DFT results

CsBiOF4 [Pmma]; r2SCAN meta-GGA; density: 5.16 g/cm³; cohesive energy: 3.52 eV/atom
Ca9In2O12 [P-1]; r2SCAN meta-GGA; density: 4.07 g/cm³; energy above competing phases: 38 meV/atom; cohesive energy: 5.40 eV/atom
Y5Ge6 [Cmmm]; r2SCAN+rVV10; density: 6.01 g/cm³; energy above competing phases: 45 meV/atom; cohesive energy: 5.09 eV/atom; states at Fermi level: 0.38 per eV per atom
Ir3Os3SrBa2B6 [F222]; r2SCAN meta-GGA; density: 10.97 g/cm³; energy above competing phases: 49 meV/atom; cohesive energy: 6.34 eV/atom; states at Fermi level: 0.32 per eV per atom
Sn2SrF6 [C2/c]; r2SCAN meta-GGA (remark: elastically unstable); density: 4.76 g/cm³
Y2TaO5 [C2/m]; r2SCAN meta-GGA; density: 6.71 g/cm³; energy above competing phases: 58 meV/atom; cohesive energy: 7.34 eV/atom
TiZn4O5 [Pmn2_1]; r2SCAN+U; density: 5.61 g/cm³; energy above competing phases: 49 meV/atom; states at Fermi level: 0.03 per eV per atom
AgMg3Ba [P6_3/mmc]; r2SCAN meta-GGA; density: 3.73 g/cm³
P2-NaCoO2 [P63/mmc]; r2SCAN+rVV10; density: 5.12 g/cm³; energy above competing phases: 14 meV/atom; cohesive energy: 4.57 eV/atom
HgCa3 [Pnma]; r2SCAN+rVV10; density: 3.86 g/cm³; energy above competing phases: -7 meV/atom; cohesive energy: 2.19 eV/atom; states at Fermi level: 0.48 per eV per atom
sodium aurate [P2_1/c]; r2SCAN meta-GGA; density: 7.56 g/cm³; cohesive energy: 3.43 eV/atom
Sn3In8Zn3N14 [P2_1]; r2SCAN+rVV10; density: 6.80 g/cm³; energy above competing phases: 6 meV/atom; cohesive energy: 3.85 eV/atom